DFT results

| Formula | Symmetry | Functional | Result | measured |
|---|---|---|---|---|
| MgH$_2$P$_2$O$_5$ | No. 81 | PBE | D$_{calc}$ 1.31 g/cm3; cohesive energy 4.69 eV per atom | - |
| CoRh$_8$ | No. 139 | r²SCAN | D$_{calc}$ 12.07 g/cm3; cohesive energy 5.33 eV per atom; D(E$_F$) 1.26 per eV per atom | - |
| hieratite (potassium hexafluorosilicate) | - | PBE | D$_{calc}$ 2.57 g/cm3; energy above the lowest-energy combination of other phases -69 meV atom⁻¹; cohesive energy 4.62 eV per atom | density = 2.66 g/cm³ (cubic) |
| AlAg | No. 129 | PBEsol | D$_{calc}$ 6.892 g/cm3; nearest-neighbor distance averaged over all atoms 2.784 angstrom; lattice constant a 2.859 angstrom; length of lattice vector c 7.949 angstrom; average nearest-neighbor distance at the 12-coordinate Al site 2.825 angstrom | - |